Computed values

| Crystal | Space group | Theory | Result |
|---|---|---|---|
| WC-type NbN | P-6m2 | DFT (r2SCAN) | unit cell volume (2 atoms) 21.72 Å³ |
| cubic Bi2 Cs1 K1 O6 | Fm-3m | MACE-MPA-0 (machine-learned potential) | unit cell volume 672.6 Å³; number of formula units Z 4 |
| V5O9 | P-1 | DFT (r2SCAN) | unit cell volume 299.6 Å³; number of atoms in the cell 28 |
| orthorhombic Cs2 Hg1 Se8 Sn3 | P2_12_12_1 | rev-vdW-DF2 | unit cell volume 1874 Å³; number of atoms in the cell 56 |
| RbNiUS4 | P21/m | DFT (r2SCAN) | unit cell volume 335.0 Å³; number of formula units Z 2; volume per atom 23.93 Å³ |
| TiTa2NbC4 | Cmmm | PET-OMat-S (machine-learned potential) | unit cell volume (16 atoms) 176.6 Å³; volume per atom 11.04 Å³ |
| tetragonal Cd2 Cu1 In1 S4 | I-42m | DFT (r2SCAN) | unit cell volume 370.9 Å³; number of atoms in the cell 16; volume per atom 23.18 Å³ |
| ilmenite-type calcium metastannate | - | DFT (PBEsol) | unit cell volume (hexagonal axes) 400.0 Å³; number of atoms in the cell 30; volume per atom 13.33 Å³ |
| rhombohedral magnesium carbodiimide (MgCN2) | R-3m | DFT (r2SCAN) | unit cell volume (hexagonal axes) 129.7 Å³; number of formula units Z 3 |
| triclinic As5 Br21 Pd3 | P-1 | r2SCAN+rVV10 | unit cell volume (58 atoms) 1800 Å³ |
| monoclinic Al2 As1 Ga1 P2 | Cm | DFT (PBE) | unit cell volume 521.4 Å³; number of atoms in the cell 24 |
| tetragonal Ag1 In3 P2 Te2 | P-4m2 | DFT (PBEsol) | unit cell volume (Z = 1) 230.6 Å³ |
| B5P3BiSb | R3m | DFT (PBEsol) | unit cell volume (hexagonal axes) 430.9 Å³; number of atoms in the cell 30; volume per atom 14.36 Å³ |
| monoclinic Mg3 O4 Zn1 | Pm | DFT (r2SCAN) | unit cell volume 94.29 Å³; number of formula units Z 1 |
| tetragonal Nb4 Si3 Ta1 | I4/mcm | PET-OMat-S (machine-learned potential) | unit cell volume (32 atoms) 519.8 Å³; volume per atom 16.24 Å³ |
| cubic Ag1 In1 Pd1 Zn1 | F-43m | PET-OMat-S (machine-learned potential) | unit cell volume 275.7 Å³; number of formula units Z 4 |